LaMnSi [P4/nmm, no. 129] by r²SCAN => lanthanum 5d occupation number per atom 2.3, normalized first moment of the occupied La 5d projected density of states about EF -1.92 eV, lanthanum 4f occupation number per atom 0.2, normalized first moment of the occupied La 4f projected density of states about EF -1.53 eV, manganese 3d occupation number per atom 5.5, normalized first moment of the occupied Mn 3d projected density of states about EF -3.19 eV
zinc-blende ZnTe, interstitial Ta (Ta_i) diffusion, charge state +2, unpaired electrons: 3 by HSE06 (remark: The search reached its limit of time before it had tried every likely hop, so a lower path is likelier than usual; If the spin changes on the way, to 1 unpaired electrons, the barrier in r2SCAN could be as low as 1.74 eV; this method missed its lab check) => ΔEm for three-dimensional migration 2.04 eV
Hf2BiSb3 [Fmm2, no. 42] by r²SCAN => mean density of states in a window of roughly ±0.2 eV centred on EF 0.233 states/eV per atom
LaAg4Au [F-43m, no. 216] by r²SCAN => elastic shear modulus 22.9 GPa, Young's modulus 63.5 GPa, Poisson's ratio ν 0.39, volumetric mass density 10.5 g/cm^3, bulk modulus under hydrostatic loading 93.4 GPa, universal anisotropy index A^U 0.00